Within rVV10, trigonal HfZrPtSe6 (space group #156) is found to have a cell volume V (Z = 1) of 222.3 Å³.
orthorhombic Al3SbO6 (space group #36) was studied in r²SCAN+rVV10, where its cell volume equals 1388 Å³ and its number of atoms in the cell equals 120.
Within PET-MAD-S 1.6+D3(BJ) (machine-learned potential), hexagonal KHgSb (space group #194) is found to have a unit cell volume of 198.2 Å³, a number of formula units Z of 2 and a volume per atom of 33.03 Å³.
tetragonal B5N4Sb (space group #82) was studied in r²SCAN, where its unit cell volume (Z = 2) equals 160.5 Å³.
Within PET-OMat-S (machine-learned potential), tetragonal NbGe3 (space group #139) is found to have a unit cell volume (Z = 2) of 140.3 Å³.
cubic V6IrNi (space group #200) was studied in OFR2, where its volume of the unit cell equals 102.9 Å³ and its number of formula units Z equals 1.
hexagonal NiMo (space group #187) was studied in WC, where its unit-cell volume (Z = 1) equals 26.22 Å³.
Within GGA-PBEsol, triclinic ScInGeSiO7 (space group #1) is found to have a cell volume V (Z = 1) of 134.6 Å³.
Within LDA, orthorhombic ScSi (space group #62) is found to have a unit cell volume (Z = 4) of 137.1 Å³.
Mg4LaAg (space group P4/mmm) was studied in HSE, where its cell volume V equals 143.8 Å³ and its number of atoms in the cell equals 6.
orthorhombic MoW2Ge (space group #40) was studied in PET-OMat-S (machine-learned potential), where its volume of the conventional unit cell equals 247.6 Å³, its number of atoms in the cell equals 16 and its volume per atom equals 15.47 Å³.
HfTaPdSi2 (space group Cm) was studied in BEEF-vdW, where its unit cell volume equals 159.6 Å³, its number of atoms in the cell equals 10 and its volume per atom equals 15.96 Å³.
Within r²SCAN, rhombohedral MnCN2 (space group #166) is found to have a unit cell volume (hexagonal axes) of 136.7 Å³, a number of formula units Z of 3 and a volume per atom of 11.39 Å³.
trigonal BaCu2SiTe2Se2 (space group #152) was studied in r²SCAN+rVV10, where its unit-cell volume equals 640.6 Å³, its number of formula units Z equals 3 and its volume per atom equals 26.69 Å³.
monoclinic Na2In3Br4Cl (space group #12) was studied in r²SCAN, where its unit cell volume (20 atoms) equals 624.9 Å³.
Within GGA-PBE, rutile NbO2 (space group #136) is found to have a conventional cell volume of 71.88 Å³ and a number of formula units Z of 2.
Ir2B3 (space group P63/mmc) was studied in r²SCAN, where its cell volume equals 101.5 Å³ and its number of formula units Z equals 2.
YSc2S3 (space group P-3m1) was studied in r²SCAN, where its unit cell volume equals 112.8 Å³ and its number of atoms in the cell equals 6.
Within r²SCAN, rhombohedral Ba3In(BO3)3 (space group #148) is found to have a unit-cell volume (hexagonal axes) of 1331 Å³ and a number of formula units Z of 6.
K2Pt (space group Fm-3m) was studied in HSE, where its cell volume V equals 449.9 Å³, its number of atoms in the cell equals 12 and its volume per atom equals 37.49 Å³.
Within r²SCAN, CaBe3O4 (space group Ama2) is found to have a unit cell volume of 307.8 Å³ and a number of formula units Z of 4.
Within vdW-DF-C09, cubic SrCaAuP (space group #216) is found to have a volume of the unit cell of 381.0 Å³, a number of atoms in the cell of 16 and a volume per atom of 23.81 Å³.
orthorhombic Ca2Rh3Co2B4 (space group #69) was studied in BEEF-vdW, where its conventional cell volume equals 570.8 Å³ and its number of formula units Z equals 4.
Within GGA-PBEsol, trigonal Au2In2Sb (space group #156) is found to have a cell volume V (Z = 1) of 119.2 Å³ and a volume per atom of 23.84 Å³.